Computed values

According to rVV10, F (Fmmm) (remark: doubtful: two programs disagree under rVV10) has a cell volume V (8 atoms) of 114.8 Å³ and a volume per atom of 14.35 Å³. At the DFT (PBEsol) level, Al2InMg9 (P4/mmm, #123) shows a cell volume V (12 atoms) of 253.6 Å³. According to DFT (r2SCAN), RhNb3P6O24 (R3, #146) has a cell volume V (hexagonal axes, 102 atoms) of 1418 Å³. At the SCAN+rVV10 level, GaZnTiMg (Pmmm, #47) shows a cell volume V (Z = 1) of 62.77 Å³ and a volume per atom of 15.69 Å³. According to optB88-vdW, AlCuWTi (F-43m, #216) has a cell volume V (Z = 4) of 239.7 Å³. According to DFT (PBEsol), CSi2 (P3m1, #156) has a cell volume V (Z = 4) of 151.3 Å³. At the DFT (PBE) level, Ti2SiPb (P-6m2) shows a cell volume V of 80.04 Å³, a number of atoms in the cell of 4 and a volume per atom of 20.01 Å³. According to HISS, ZnPd6Ta (P4/mmm, #123) has a cell volume V of 118.8 Å³, a number of atoms in the cell of 8 and a volume per atom of 14.85 Å³. At the r²SCAN+rVV10 level, Ni2Co4ScLaC2 (I4/mmm, #139) shows a cell volume V of 235.1 Å³ and a number of atoms in the cell of 20. According to PET-OMAD-S (machine-learned potential), Rb2Te (P4/nmm) has a cell volume V of 274.9 Å³ and a number of atoms in the cell of 6. At the hybrid DFT (HSE06) level, GaCo2Fe (Fm-3m, #225) shows a cell volume V of 195.6 Å³, a number of formula units Z of 4 and a volume per atom of 12.23 Å³. According to DFT (r2SCAN), SrIn2Ag3 (P6/mmm) has a cell volume V of 140.9 Å³ and a number of formula units Z of 1. At the r²SCAN+U level, Cr2KO4 (P2/m, #10) shows a cell volume V of 92.33 Å³ and a number of formula units Z of 1. At the GFN1-xTB (tight binding) level, PbAg8 (I4/mmm, #139) shows a cell volume V (Z = 2) of 347.8 Å³. At the r²SCAN+rVV10 level, boron nitride (BN) (P63/mmc, #194) shows a cell volume V of 37.88 Å³, a number of atoms in the cell of 4 and a volume per atom of 9.470 Å³. At the MACE-MPA-0 (machine-learned potential) level, Sn2Cd2Ni3 (C2/m, #12) shows a cell volume V of 254.9 Å³, a number of formula units Z of 2 and a volume per atom of 18.21 Å³. According to r²SCAN+U, FeNaF6 (R-3, #148) has a cell volume V (hexagonal axes, Z = 3) of 314.9 Å³. According to r²SCAN+rVV10, Co2NbGa (P4/mmm) has a cell volume V (Z = 1) of 52.24 Å³. According to PBEsol+D3(BJ), HgF2 (Pnma) has a cell volume V of 152.2 Å³ and a number of atoms in the cell of 12. At the DFT (r2SCAN) level, La2CoOsAl4 (P21/m) shows a cell volume V of 319.0 Å³, a number of atoms in the cell of 16 and a volume per atom of 19.94 Å³. According to DFT (r2SCAN), Zn2NH2F3 (Cmcm, #63) has a cell volume V of 403.8 Å³ and a number of formula units Z of 4. According to BEEF-vdW, SnWS4 (P1) (remark: doubtful: it relaxed to a cell whose proportions differ from the given one's by over 8%) has a cell volume V of 139.8 Å³ and a number of atoms in the cell of 6. At the DFT (r2SCAN) level, PtLa2 (R-3m, #166) shows a cell volume V (hexagonal axes, Z = 3) of 302.0 Å³ and a volume per atom of 33.56 Å³. According to DFT (r2SCAN), VCu3Ru5 (Imm2) has a cell volume V (Z = 2) of 231.7 Å³.